DFT results

Crystal & Symmetry & Functional & Result \\
\hline
NiCr$_2$TiO$_6$ & R3, no. 146 & r2SCAN+U & m* of holes parallel to the (001) plane 8.6 m_e; m*$_h$,∥c 5.2 m_e \\
Lu(IO$_3$)F$_2$ & C2, no. 5 & r²SCAN & m$_h$* at 27° from [101] 1.1 m_e; hole effective mass along the b axis 2.8 m_e; m$_h$* at 13° from [10$\bar{1}$] 25 m_e \\
alpha-uranium oxytetrafluoride & - & r²SCAN & m* of holes parallel to the (001) plane 37 m_e; m*$_h$,∥c 26 m_e \\
K$_2$TlZn$_2$F$_7$ & I4/mmm, no. 139 & r²SCAN & m* of holes parallel to the (001) plane 1.1 m_e \\
Ag2CdO4 & I41/amd & r²SCAN & m* of holes parallel to the (001) plane 3.8 m_e; m*$_h$,∥c 1.7 m_e \\
Ag2ZnSiS4 & Pmn21 & r²SCAN & m*$_h$,a 0.53 m_e; hole effective mass along the b axis 2.3 m_e; m*$_h$,∥c 3.1 m_e \\
Na$_2$TmWO$_4$(PO$_4$) & Ibca, no. 73 & r²SCAN & hole effective mass along the b axis 8.2 m_e; m*$_h$,a 8.5 m_e; m*$_h$,∥c 35 m_e \\
CsKPdS2 & Imm2 & r2SCAN+rVV10 & m*$_h$,a 0.96 m_e; hole effective mass along the b axis 1.1 m_e; m*$_h$,∥c 3.1 m_e \\
Rb$_3$Tl$_3$AgCl$_8$ & C2/m, no. 12 & r2SCAN+rVV10 & m*$_h$,∥c 2.2 m_e; m$_h$* normal to the bc plane 8.5 m_e; hole effective mass along the b axis 8.7 m_e \\
C$_{13}$H$_{16}$Br$_2$Zr & P$\bar{1}$, no. 2 & r2SCAN+rVV10 & m$_h$ at 12° to [001] 4.2 m_e; hole effective mass m$_h$* at 11° from the b* axis 8.4 m_e; valence-band hole effective mass at an angle of 24° to the reciprocal axis a* 22 m_e \\
NpPS$_4$ & I4$_1$/acd, no. 142 & r²SCAN & m*$_h$,∥c 48 m_e \\
C$_8$H$_{12}$B$_2$N$_4$O$_5$ & P2$_1$2$_1$2, no. 18 & r2SCAN+rVV10 & hole effective mass along the b axis 1.2 m_e; m*$_h$,a 3.3 m_e; m*$_h$,∥c 38 m_e \\